Simulation summary

With a dielectric-dependent hybrid with spin–orbit coupling, we obtain for Ba0.5Pb0.5Zr0.25Hf0.75O3/strontium hafnate (substrate: SrHfO3(001)) (remark: this method failed a lab check: barrier for electrons) a ΔEc (second layer relative to the first layer) of 1.358 eV.
With r2SCAN+rVV10, we obtain for triclinic Ba1 Bi2 F12 [P1] an enthalpy of formation of -2.50 eV per atom.
With optPBE-vdW, we obtain for monoclinic C1 Ge2 Si4 Sn1 [Cm] a softest optical mode frequency at q = 0 (negative if unstable) of 45.99 cm-1.
Calculations on trigonal Ca1 Cs3 F9 Hg2 [P-3m1] with HSE yield a computed minimum direct band gap of 4.04 eV, a bandgap calculated with spin–orbit coupling (SOC) of 3.93 eV and a computed direct gap Eg,dir with spin-orbit coupling included of 3.93 eV.